Simulation summary

When aluminum antimonide (space group F-43m) is calculated with r²SCAN and r²SCAN+rVV10, the static permittivity is 11.4. In experiments on it, the static permittivity is 11 (zincblende).